Calculated properties

r²SCAN gives AsIn$_4$PSb$_2$ (Ama2) a volume of the conventional unit cell (32 atoms) of 992.9 Å³.

r²SCAN gives Ge7SSe5Te (R3m) a volume of the unit cell (hexagonal axes) of 1003 Å³, a number of formula units Z of 3 and a volume per atom of 23.89 Å³.

GGA-PBE gives InO$_4$Sb (P2/c) a conventional cell volume (12 atoms) of 150.8 Å³.

r²SCAN gives Au$_2$PtZn$_3$ (P4/mmm) a cell volume (6 atoms) of 90.85 Å³.